plutonium(III) oxybromide in P4/nmm by r²SCAN+rVV10 → first-neighbor distance r(Pu–O) 2.34 Å, first-neighbor distance r(Pu–Br) 3.20 Å
CsTl4Sb2 in Cmmm by r²SCAN+rVV10 → Sb–Sb nearest-neighbor distance 2.89 Å, first-neighbor distance r(Tl–Sb) 3.21 Å, first-neighbor distance r(Cs–Sb) 3.90 Å
ZnAu₂Sr₂ in Immm by r²SCAN → first-neighbor distance r(Au–Zn) 2.70 Å, first-neighbor distance r(Sr–Au) 3.25 Å
YAgAl4Ge2 in R-3m by r²SCAN → first-neighbor distance r(Ag–Al) 2.56 Å, first-neighbor distance r(Al–Ge) 2.58 Å, first-neighbor distance r(Y–Ge) 2.98 Å